Simulation summary

[r2SCAN+U shifted to the HSE06 gap] VSnSbO6 (P-31c, #163): calculated onset above band gap = 0.89 eV, onset of direct absorption at 10 per μm = 4.09 eV, direct absorption at 589 nm = 0.074 per μm, efficiency of an ideal solar cell 0.5 μm thick by direct absorption = 7.1 %
[SevenNet-l3i5 (machine-learned potential)] Be6S5O (P31m, #157): transverse speed of sound in a polycrystal = 4.803 km/s, elastic Debye temperature = 673.6 K
[DFT (r2SCAN)] Ru6WSc5 (Cmmm, #65): bulk modulus = 175 GPa
[hybrid DFT (HSE06)] Sr2SeH2 (I4/mmm, #139): calculated smallest direct gap = 3.265 eV
[r2SCAN+rVV10] melt-quenched amorphous GeSiTeS (atomic ratio Ge:Si:Te:S = 31:9:43:17) (remark: a learned potential made the glass): density = 4.57 g/cm³
[r2SCAN+rVV10] Os2AgO2Br6 (Cm, #8): permittivity at 633 nm (ε1) = 3.9, permittivity at 633 nm (ε2) = 3.1
[DFT (r2SCAN)] ZnSc3C (Pm-3m, #221): elastic constant (C11) = 206 GPa, elastic constant (C12) = 46.3 GPa, elastic constant (C44) = 70.5 GPa
[DFT (r2SCAN)] Hf3V2C3N2 (I4/mmm), on the lattice of Hf3Nb2C3N2: bulk modulus = 192 GPa
[hybrid DFT (HSE06)] melt-quenched amorphous SiN1.333, C_N center, site average (remark: this method missed its lab check in oxides; a learned potential made the glass): vertical level above valence band (charge 0 to -1) = 2.74 eV, vertical level below conduction band (charge 0 to -1) = 1.47 eV, vertical level above valence band (charge -1 to 0) = 0.82 eV, vertical level below conduction band (charge -1 to 0) = 3.41 eV
[DFT (r2SCAN)] SnInNaF6 (P4_2nm, #102): electrons per atom (filled shells, Sn 5p) = 0.7, band centre from the valence band top (filled shells, Sn 5p) = -4.42 eV, electrons per atom (filled shells, F 2p) = 5.6, band centre from the valence band top (filled shells, F 2p) = -3.80 eV
[DFT (r2SCAN)] tetragonal YC2(101) slab, top layer half a plane of Y, then C: outer atoms move out from slab middle (Y) = -0.32 Å
[hybrid DFT (HSE06)] Sn5Se6 (C2/m), (010) surface, 12.3 Å film (remark: doubtful: it includes the strain energy of another functional's geometry): surface energy = 0.3 J/m2
[DFT (r2SCAN)] AlScCa3Sb4 (R3c, #161): magnetic moment = 0.0 μB/atom
[PBE0] zinc-blende MgS: calculated smallest direct gap = 5.242 eV
[r2SCAN+rVV10] Ba2ZnBi2(110)/MgB7(011) interface: work of separation = 1.37 J/m², shortest distance across = 2.47 Å, interface dipole = -2.67 eV
[r2SCAN+rVV10] NpK3Se4 (P2/c, #13), recoil-free γ-ray resonance absorption by neptunium-237: isomer shift against NpAl2 (Np) = -13 mm/s